Calculated properties

Calculations on WO3 (tungstic oxide) (P-421m) with GGA-PBE yield a cell volume (16 atoms) of 229.1 Å³ and a volume per atom of 14.32 Å³.